Task: estimate the r2SCAN result for Ce₆B₂C₃Br₃ (space group P2/m, No. 10).
Answer: Re(ε) at 633 nm 4.9 and ε″(633 nm) 7.3

Q: What does r2SCAN give for W4Mo5Cr (space group P4/mmm)?
A: The Re(ε) at 633 nm is 2.1 and the ε″(633 nm) is 30.

Q: What does r2SCAN give for AgZn3Ga3 (space group P63/m)?
A: The Re(ε) at 633 nm is -44 and the ε″(633 nm) is 21.

Q: What does r2SCAN give for SrPtAl4 (space group Cmcm)?
A: The Re(ε) at 633 nm is -6.9 and the ε″(633 nm) is 19.